DFT results

Calculations on MnBe₂P₂ (manganese beryllium phosphide) in No. 58 with r2SCAN yield a unit cell volume (Z = 2) of 135.4 Å³.

Calculations on body-centered cubic Pd with r2SCAN yield a unit-cell volume of 30.20 Å³, a number of atoms in the cell of 2 and a volume per atom of 15.10 Å³.

Calculations on Tl₄(CO₃)Cl₂ in No. 38 with PBEsol yield a unit cell volume (20 atoms) of 445.2 Å³ and a volume per atom of 22.26 Å³.

With PBEsol, we obtain for ordered PtSi₀.₅Ge₁.₅ in No. 156 a volume of the unit cell (6 atoms) of 127.5 Å³.

Calculations on ordered Zr₂.₅Ti₀.₅GaC in No. 38 with r2SCAN+SOC yield a cell volume of 345.0 Å³ and a number of atoms in the cell of 20.

Calculations on KCoF₃ (potassium cobalt fluoride) in No. 123 with PBE yield a conventional cell volume (5 atoms) of 69.45 Å³ and a volume per atom of 13.89 Å³.

Calculations on LaAs₂ (lanthanum arsenide) in No. 14 with r2SCAN+rVV10 yield a conventional cell volume (Z = 4) of 301.1 Å³ and a volume per atom of 25.09 Å³.

Calculations on LaYAl₂ intermetallic in No. 123 with r2SCAN yield a cell volume V (4 atoms) of 102.0 Å³.

Calculations on NaFe₂Ge₂ (sodium iron germanide) in No. 139 with PBE yield a cell volume of 161.1 Å³ and a number of atoms in the cell of 10.

With SCAN, we obtain for L12 PtPd₃ a cell volume of 58.89 Å³, a number of atoms in the cell of 4 and a volume per atom of 14.72 Å³.

Calculations on Ba₂TiSnO₆ (barium titanium tin oxide) in No. 225 with LDA yield a cell volume of 516.7 Å³ and a number of formula units Z of 4.

With r2SCAN, we obtain for ZrO2 in Pbcm a cell volume (12 atoms) of 133.4 Å³ and a volume per atom of 11.12 Å³.

With r2SCAN, we obtain for AgBiW₂O₈ (silver bismuth tungsten oxide) in No. 12 a volume of the conventional unit cell of 643.7 Å³ and a number of atoms in the cell of 48.

Calculations on RbLiGeF₆ in No. 149 with PBEsol yield a unit-cell volume (Z = 1) of 139.1 Å³ and a volume per atom of 15.46 Å³.

With PBEsol, we obtain for Ag₃AuIn₈ intermetallic in No. 87 a conventional cell volume of 1045 Å³, a number of formula units Z of 4 and a volume per atom of 21.78 Å³.

With PBE, we obtain for Eu₂AlTaO₆ (europium aluminum tantalum oxide) in No. 225 a volume of the unit cell of 481.2 Å³ and a number of formula units Z of 4.

With PBE, we obtain for B2 RhAl in No. 221 a cell volume (Z = 1) of 27.04 Å³.

Calculations on kagome FeSn with r2SCAN yield a unit cell volume of 110.2 Å³, a number of atoms in the cell of 6 and a volume per atom of 18.37 Å³.

Calculations on RbKTiCl₆ (rubidium potassium titanium chloride) in No. 82 with PBEsol yield a volume of the conventional unit cell of 473.6 Å³ and a number of atoms in the cell of 18.

Calculations on URhSb in F-43m with PBEsol yield a unit cell volume of 270.5 Å³ and a number of atoms in the cell of 12.

With MACE-MPA-0 (machine-learned potential), we obtain for MgTlO₆Br in No. 149 a unit cell volume of 109.6 Å³ and a number of formula units Z of 1.

Calculations on Ga5N3As2 in R3m with HSE06 yield a conventional cell volume (hexagonal axes) of 464.2 Å³, a number of atoms in the cell of 30 and a volume per atom of 15.47 Å³.

Calculations on PbSb₂O₆ in No. 162 with PET-OMat-S (machine-learned potential) yield a unit cell volume of 137.5 Å³ and a number of atoms in the cell of 9.

Calculations on CrO(OH) in Pnma with r2SCAN yield a volume of the conventional unit cell of 129.6 Å³ and a number of formula units Z of 4.

With r2SCAN, we obtain for Cs₂Rb₂IrO₄ (cesium rubidium iridium oxide) in No. 12 a cell volume (Z = 2) of 412.7 Å³.

Calculations on Bi₄O₅S in No. 4 with r2SCAN+rVV10 yield a unit cell volume (Z = 2) of 356.6 Å³.

With vdW-DF-cx, we obtain for Ag₂CuSiSe₄ in No. 121 a unit-cell volume of 367.9 Å³, a number of formula units Z of 2 and a volume per atom of 22.99 Å³.

Calculations on CaEu2Ag2 in Cmmm with r2SCAN yield a unit cell volume of 320.0 Å³, a number of formula units Z of 2 and a volume per atom of 32.00 Å³.

Calculations on Ga3AlP4 in R3m with LDA yield a cell volume (hexagonal axes, 24 atoms) of 472.9 Å³.

With r2SCAN, we obtain for Na₃AgU₂S₆ (sodium silver uranium sulfide) in No. 12 a volume of the unit cell of 544.6 Å³ and a number of atoms in the cell of 24.

Calculations on Li₄Sr₃Ge₄ (lithium strontium germanide) in No. 71 with r2SCAN+rVV10 yield a unit cell volume of 504.9 Å³, a number of formula units Z of 2 and a volume per atom of 22.95 Å³.

With r2SCAN, we obtain for Ca₄SbTe₂Cl in No. 139 a volume of the unit cell of 500.0 Å³, a number of atoms in the cell of 16 and a volume per atom of 31.25 Å³.